HfRuIBr5 (space group Cm) by HSE06+BSE -> spectral position of the lowest-energy bright exciton 2.333 eV
C10H14O4Pt (space group P-1, no. 2), under an applied pressure of 4 GPa by HSE06+BSE -> spectral position of the lowest-energy bright exciton 2.815 eV
OsO4 (space group I-42m, no. 121), under an applied pressure of 2 GPa by HSE06+BSE -> spectral position of the lowest-energy bright exciton 2.991 eV
C5FeO5 (space group C2/c, no. 15), under an applied pressure of 1.5 GPa by HSE06+BSE -> spectral position of the lowest-energy bright exciton 2.569 eV
Na2LiRhH6 (space group P-3m1, no. 164), +1.6% biaxial strain parallel to (0001), zero out-of-plane strain by HSE06+BSE -> spectral position of the lowest-energy bright exciton 3.671 eV, n at 589 nm including e–h interaction 2.049
Rb2PdH6 (space group Fm-3m, no. 225), -0.8% strain applied along the [110] axis by HSE06+BSE -> spectral position of the lowest-energy bright exciton 3.823 eV, n at 589 nm including e–h interaction 1.972